First-principles data

- B₄CY₂ (Immm): r²SCAN unit cell volume (Z = 2) 163.1 Å³
- Cu₃Mg₂Y₃ (Cmcm): r²SCAN unit cell volume 693.4 Å³, number of atoms in the cell 32, volume per atom 21.67 Å³
- Ni2GeSi (Pmc21): PBEsol unit cell volume 99.86 Å³, number of atoms in the cell 8
- RuAl2 (Cmcm): r²SCAN unit cell volume 165.0 Å³, number of formula units Z 4, volume per atom 13.75 Å³
- cesium iodate (CsIO₃) (Pmn2₁): HSE06 unit cell volume 213.2 Å³, number of formula units Z 2
- La2CoO4 (I4/mmm): PBEsol unit cell volume (14 atoms) 179.7 Å³
- Y3CoIn3Ge2 (P-62m): r²SCAN unit cell volume (Z = 1) 193.7 Å³
- O₁₀TaV₃ (P4/n): r2SCAN+rVV10 unit cell volume (28 atoms) 340.8 Å³
- IrS₃Sb (Pnma): r²SCAN unit cell volume 402.8 Å³, number of atoms in the cell 20
- CaMgSn2O6 (R3): rigid-ion Morse (force field) unit cell volume (hexagonal axes) 371.7 Å³, number of atoms in the cell 30
- HfTe (P-6m2): PET-OMat-S (machine-learned potential) unit cell volume 47.25 Å³, number of atoms in the cell 2, volume per atom 23.62 Å³
- NaNi5O6 (C2/m): r²SCAN unit cell volume 220.3 Å³, number of atoms in the cell 24, volume per atom 9.180 Å³
- Ag₃Al₅ (P6̄m2): LDA unit cell volume 127.6 Å³, number of formula units Z 1, volume per atom 15.95 Å³
- N₈Si₅Zr (I4̄): PET-MAD-S 1.6 (machine-learned potential) unit cell volume (28 atoms) 294.1 Å³
- Ru3ZnSiGe (I4/mmm): HSE06 unit cell volume (24 atoms) 312.6 Å³
- Hf₃O₈Pb (I4̄2m): PBEsol unit cell volume (Z = 2) 274.7 Å³
- rock-salt barium sulfide (Fm3̄m): PBEsol unit cell volume 255.1 Å³, number of formula units Z 4
- FeNi₄Pd₂Pt (Pm): EAM (force field) unit cell volume 297.5 Å³, number of formula units Z 3, volume per atom 12.40 Å³
- lithium metathioborate (LiBS₂) (P3m1): rev-vdW-DF2 unit cell volume 60.32 Å³, number of formula units Z 1
- SrCaAg2AsP (P-3m1): N12 unit cell volume (12 atoms) 261.5 Å³
- ScTi₄Tl₅ (P4/mmm): PET-OMat-S (machine-learned potential) unit cell volume 207.6 Å³, number of formula units Z 1, volume per atom 20.76 Å³
- Al₂STe₂ (Cmc2₁): r2SCAN+rVV10 unit cell volume 575.4 Å³, number of atoms in the cell 20
- Cd9Li (Pmmm): HISS unit cell volume (10 atoms) 212.9 Å³, volume per atom 21.29 Å³
- F₂La₂NiO₃ (Cccm): r²SCAN unit cell volume (Z = 4) 422.7 Å³
- HgS (Pmmn): HSE06 unit cell volume (Z = 6) 343.0 Å³
- GePdPt₃Si₃ (Pm): PBEsol unit cell volume 121.0 Å³, number of formula units Z 1
- Ba₂FN (R3̄m): r2SCANh unit cell volume (hexagonal axes, 12 atoms) 274.4 Å³, volume per atom 22.87 Å³
- BeGa₂Se₄ (I4̄): HSE06+D3 unit cell volume (Z = 2) 298.2 Å³, volume per atom 21.30 Å³
- C₂TiV (P4/mmm): PW91 unit cell volume (Z = 1) 38.34 Å³
- Mo4InSe8 (F-43m): PET-OMat-S (machine-learned potential) unit cell volume (Z = 4) 1131 Å³
- AlGa₂N₃ (Imm2): rSCAN unit cell volume (12 atoms) 132.5 Å³
- Cu₂InSc₂ (P4/mbm): TM (remark: doubtful: the cell isn't fully relaxed) unit cell volume 175.7 Å³, number of formula units Z 2